{"formula": "intermetallic SrAgGaSn2", "sg": "I-4m2, #119", "xc": "r2SCAN meta-GGA", "field gradient Vzz (Sr) [×10²¹ V/m²]": 1.16, "field gradient's asymmetry (Sr)": 0.00, "quadrupole coupling size (Sr) [MHz]": 8.56, "highest NQR line (Sr) [MHz]": 1.43, "field gradient Vzz (Ag) [×10²¹ V/m²]": -3.87, "field gradient's asymmetry (Ag)": 0.00}
{"formula": "intermetallic BaPt2In", "sg": "P63/mmc, #194", "case": "Rb_Ba, 1 in 8", "xc": "r2SCAN meta-GGA", "density of states within about 0.4 eV of the Fermi level [states/eV per atom]": 0.380}
{"formula": "La4Ti3O12 (lanthanum titanium oxide)", "sg": "P-1, #2", "xc": "r2SCAN+SOC", "valence spin splitting [meV]": 0.00, "valence spin splitting coefficient α [eV Å]": 0.00, "conduction spin splitting [meV]": 0.00, "conduction spin splitting coefficient α [eV Å]": 0.00}
{"formula": "intermetallic Zr4In5Ga2", "sg": "P2/m, #10", "xc": "r2SCAN meta-GGA", "mean Bader basin volume (Zr) [Å³]": 17.2, "mean Bader basin volume (In) [Å³]": 24.6, "mean Bader basin volume (Ga) [Å³]": 19.8}
{"formula": "Mn7C3 (manganese carbide)", "sg": "Pnma, #62", "case": "V_Mn (q = 0), site 8d at 0.25 0.56 0.02, Mn-rich", "xc": "r2SCAN meta-GGA", "formation energy [eV]": 1.2}
{"formula": "intermetallic HfNi4Al3", "sg": "R-3m, #166", "xc": "r2SCAN meta-GGA", "resistivity times mean free path along worst axis [×10⁻¹⁶ Ω m²]": 11.5}
{"formula": "C8H10BrN3O2", "sg": "Cc, #9", "xc": "r2SCAN+rVV10", "formation energy [eV/atom]": -0.3}
{"formula": "Cu3AuGe (copper gold germanide)", "sg": "Cmcm, #63", "xc": "r2SCAN meta-GGA", "formation energy [eV/atom]": 0.1}